Computed values

According to r2SCAN+rVV10, Ho3AsSeS (Imm2) has a ρ of 8.44 g/cm³, an energy relative to the most stable decomposition products of 13 meV atom⁻¹ and a density of states at the Fermi energy of 0.36 per eV per atom. According to r2SCAN+rVV10, La₄Ge₂Bi (No. 122) has a ρ of 7.02 g/cm³, an energy relative to the most stable decomposition products of 19 meV atom⁻¹, an atomization energy per atom of 4.96 eV atom⁻¹ and a density of states at the Fermi energy of 0.75 per eV per atom. At the r2SCAN meta-GGA level, CaNdMnTiO₆ (No. 7) shows a ρ of 5.53 g/cm³ and an energy relative to the most stable decomposition products of 26 meV atom⁻¹. At the r2SCAN meta-GGA level, Sc₃Ti₄WN₈ (No. 139) shows a ρ of 6.37 g/cm³, an atomization energy per atom of 6.61 eV atom⁻¹ and a density of states at the Fermi energy of 0.36 per eV per atom. At the vdW-DF-cx level, Ge₂S₃ (No. 194) shows a ρ of 4.17 g/cm³ and a density of states at the Fermi energy of 0.268 per eV per atom. According to r2SCAN meta-GGA, VH₂ (No. 139) has a ρ of 4.44 g/cm³, an energy relative to the most stable decomposition products of -96 meV atom⁻¹, an atomization energy per atom of 3.40 eV atom⁻¹ and a density of states at the Fermi energy of 0.41 per eV per atom. Measurements on VH2 (Fm-3m) find a density of 4.55 g/cm³ and a cohesive energy of 3.42 eV per atom. According to r2SCAN meta-GGA, B₁₂Co₆Fe₈₂ metallic glass (remark: a learned potential made the glass) has a mass density of 7.549 g/cm³, an average number of nearest neighbors per atom of 12.4, an average bond length of 2.519 Å and a formation energy relative to the pure elements of 0.0660 eV atom⁻¹. According to r2SCAN meta-GGA, HfSnO₄ (No. 141) has a ρ of 7.744 g/cm³, a mean distance to the closest neighbouring atom of 1.962 Å, a lattice constant a of 6.736 Å, a lattice parameter c of 6.828 Å and a mean distance between the tin site and the 4 closest atoms of 1.937 Å. At the r2SCAN+rVV10 level, a-Si₀.₂₇Al₀.₂₁Te₀.₅₂O₁.₈₉₅ (remark: a learned potential made the glass) shows a mass density of 4.20 g/cm³. According to r2SCAN+rVV10, CuN₃ (No. 141) has a ρ of 3.85 g/cm³. Experiment gives CuN3 (I41/a) a density of 3.26 g/cm³ (293 K). At the r2SCAN meta-GGA level, ordered AgSe₀.₅S₀.₅ (No. 8) (remark: elastically unstable) shows a ρ of 6.55 g/cm³. According to r2SCAN meta-GGA, Al2ZrN3 (P3m1) has a ρ of 4.70 g/cm³, an energy relative to the most stable decomposition products of 30 meV atom⁻¹, an atomization energy per atom of 6.25 eV atom⁻¹ and a density of states at the Fermi energy of 0.05 per eV per atom. According to r2SCAN+rVV10, LaBiOSe₂ (No. 129) has a ρ of 6.96 g/cm³, an energy relative to the most stable decomposition products of -5 meV atom⁻¹ and an atomization energy per atom of 4.93 eV atom⁻¹. According to r2SCAN+U, Cr2GeO6 (P42/mnm) has a ρ of 5.33 g/cm³, an energy relative to the most stable decomposition products of 31 meV atom⁻¹ and a density of states at the Fermi energy of 0.13 per eV per atom. According to r2SCAN meta-GGA, Sc₃Ni₃Al (No. 63) has a ρ of 4.96 g/cm³, an energy relative to the most stable decomposition products of 29 meV atom⁻¹, an atomization energy per atom of 4.76 eV atom⁻¹ and a density of states at the Fermi energy of 0.57 per eV per atom. At the r2SCAN meta-GGA level, LiSnF5 (C2/c) shows a ρ of 3.77 g/cm³, an energy relative to the most stable decomposition products of 36 meV atom⁻¹ and an atomization energy per atom of 4.14 eV atom⁻¹.